According to DFT (r2SCAN), Pb2Ni2F15 (P1) has a cell volume (Z = 1) of 249.3 Å³.
At the DFT (r2SCAN) level, Sc$_2$OSe$_2$ (Pnma) shows a cell volume (Z = 4) of 374.2 Å³ and a volume per atom of 18.71 Å³.
According to DFT (r2SCAN), Pb3MgZnTe5 (R3m) has a cell volume (hexagonal axes) of 922.3 Å³, a number of formula units Z of 3 and a volume per atom of 30.74 Å³.
At the DFT (PBE) level, dolomite CaMgC$_2$O$_6$ (R$\bar{3}$) shows a cell volume (hexagonal axes, 30 atoms) of 331.4 Å³.
At the DFT (r2SCAN) level, the copper ruthenium oxide CuRuO$_3$ (P$\bar{1}$) shows a cell volume of 839.2 Å³, a number of formula units Z of 16 and a volume per atom of 10.49 Å³.
At the PET-OMAD-S (machine-learned potential) level, MgHg$_3$TeSe$_3$ (Cm) shows a cell volume of 473.0 Å³ and a number of formula units Z of 2.
At the DFT (r2SCAN) level, Ru2CuAl3 (P3m1) shows a cell volume (Z = 1) of 83.63 Å³.
At the MACE-MPA-0+D3(BJ) (machine-learned potential) level, GeTe (P2$_1$) shows a cell volume of 120.7 Å³ and a number of formula units Z of 2.
At the hybrid DFT (HSE06) level, Ta$_2$Re$_3$W$_2$ intermetallic (Cm) shows a cell volume (14 atoms) of 221.2 Å³.
At the hybrid DFT (HSE06) level, the strontium cadmium oxide SrCd$_3$O$_4$ (C2/m) shows a cell volume (16 atoms) of 222.6 Å³ and a volume per atom of 13.91 Å³.
At the PET-OMat-S (machine-learned potential) level, the vanadium sulfide V$_2$S$_5$ (Pmmn) shows a cell volume (Z = 2) of 382.3 Å³.
At the rev-vdW-DF2 level, Nb$_3$O$_2$Br$_2$F$_9$ (P$\bar{1}$) shows a cell volume of 567.4 Å³ and a number of atoms in the cell of 32.